Simulation summary

Q: What does r2SCAN meta-GGA give for triclinic ZnGa2SeS3 (No. 1)?
A: The stiffness matrix element C45 is -0.6 GPa, the stiffness matrix element C46 is 0.0 GPa and the stiffness matrix element C56 is 0.7 GPa.

Task: estimate the r2SCAN+rVV10 result for ZnWO4 (C2/c).
Answer: stiffness matrix element C11 281 GPa, stiffness matrix element C12 34.4 GPa, stiffness matrix element C13 103 GPa, stiffness matrix element C22 44.2 GPa, stiffness matrix element C23 28.7 GPa and stiffness matrix element C33 179 GPa

Q: What does r2SCAN meta-GGA give for tetragonal CaAgInF6 (No. 102)?
A: The stiffness matrix element C11 is 74.9 GPa, the stiffness matrix element C12 is 63.9 GPa, the stiffness matrix element C13 is 60.6 GPa, the stiffness matrix element C44 is 10.4 GPa and the stiffness matrix element C66 is 53.0 GPa.

Q: What does r2SCAN meta-GGA give for orthorhombic Pt3Sb2 (No. 72)?
A: The stiffness matrix element C44 is 15.9 GPa, the stiffness matrix element C55 is 2.6 GPa and the stiffness matrix element C66 is 64.5 GPa.

Q: What does r2SCAN meta-GGA give for monoclinic Mo6Fe11C5 (No. 12)?
A: The stiffness matrix element C44 is 67.3 GPa, the stiffness matrix element C55 is 110 GPa, the stiffness matrix element C66 is 97.5 GPa, the stiffness matrix element C15 is -2.5 GPa, the stiffness matrix element C25 is -1.3 GPa and the stiffness matrix element C35 is 4.4 GPa.

Task: estimate the r2SCAN meta-GGA result for tetragonal Rh2ZrIn (No. 139).
Answer: stiffness matrix element C11 253 GPa, stiffness matrix element C12 139 GPa, stiffness matrix element C13 153 GPa, stiffness matrix element C33 251 GPa, stiffness matrix element C44 90.5 GPa and stiffness matrix element C66 112 GPa

Q: What does r2SCAN meta-GGA give for monoclinic MgZnAl3 (No. 11)?
A: The stiffness matrix element C44 is 25.8 GPa, the stiffness matrix element C55 is 18.6 GPa, the stiffness matrix element C66 is 9.8 GPa, the stiffness matrix element C15 is -12.3 GPa, the stiffness matrix element C25 is -2.7 GPa and the stiffness matrix element C35 is 0.8 GPa.

Q: What does r2SCAN+U give for triclinic CaLaFeSbO6 (No. 1)?
A: The stiffness matrix element C24 is 4.1 GPa, the stiffness matrix element C25 is 10.2 GPa, the stiffness matrix element C26 is 9.4 GPa, the stiffness matrix element C34 is -1.4 GPa, the stiffness matrix element C35 is -10.8 GPa and the stiffness matrix element C36 is 5.4 GPa.